Crystal & Space group & System & Functional & Upper cut-off frequency enclosing 50% of the integrated spectral thermal conductivity κ(ω) [cm^-1] & Upper cut-off frequency enclosing 90% of the integrated spectral thermal conductivity κ(ω) [cm^-1] \\
\hline
CoPtIrO6 & #163 & temperature: 300 K & r²SCAN+U & 81 & 174 \\
BaTaF7 & #11 & temperature: 300 K & r2SCAN & 48 & 467 \\